[r²SCAN+rVV10] Ca4 Cl2 Se3 (C2/m, no. 12): mh* (∥ b) = 0.54 mₑ, a-axis hole effective mass = 1.2 mₑ, hole effective mass perpendicular to the ab plane = 24 mₑ
[r2SCAN] Co1 Ru4 Sc5 (P4/mmm, no. 123): K0 = 139 GPa
[PBEsol] Br4 In1 K3 (I4/mmm, no. 139): wavenumber of the lowest-lying optical phonon at the Brillouin zone centre (negative if imaginary) = 15.87 cm-1
[r2SCAN] Nb6GaPt (Pm-3): cell volume per atom = 17 Å^3/atom
[r²SCAN+rVV10] In1 Sb3 Te6 (P2_1/m, no. 11): shear modulus μ = 7.6 GPa, Young's modulus E = 20.6 GPa, Poisson's ratio (μ) = 0.36, calculated density = 6.06 g/cm³, B = 22.1 GPa, elastic anisotropy (universal index) = 8.7
[r2SCAN] La5Pd2O12 (C2/m): average La vibrational frequency ωav = 134 cm-1, average Pd vibrational frequency ωav = 258 cm-1, average O vibrational frequency ωav = 378 cm-1
[LDA] Co1 Ni1 Ru1 W1 (Pmmm, no. 47): DOS within ~0.2 eV of EF = 0.833 states/eV per atom, ⟨vF⟩ = 2.532 10⁵ m/s, spin polarization P close to the Fermi level = -19.04 %, highest spin magnetic moment among all atomic sites = 0.421 Bohr magnetons
[r²SCAN+rVV10] F3 Nb1 O1 (Cmcm, no. 63): minimum Nb–F interatomic distance = 1.87 Å, minimum Nb–O interatomic distance = 1.88 Å
[HSE06] P3 Sc1 Sr3 (Pnma, no. 62): computed minimum vertical gap between the valence and conduction bands = 2.10 eV, computed E_gap with SO coupling = 1.95 eV
[r2SCAN] Ge4 Ir2 Ni1 (C2/m, no. 12): spectral reflectance R(λ) at 450 nm = 46 %, spectral reflectance R(λ) at 550 nm = 50 %, spectral reflectance R(λ) at 633 nm = 51 %, spectral reflectance R(λ) at 650 nm = 51 %
[TASK] Cd4ZnS5, (010) film, about 10 Å thick ({110} on the underlying cubic axes), with Te for the outermost S: VBM depth below vacuum = 4.9 eV
[r²SCAN with HSE06 band edges] PtZn/AlN(0001) contact (remark: this method failed its lab check): Schottky barrier Φn = 3.27 eV, Schottky barrier Φp = 2.33 eV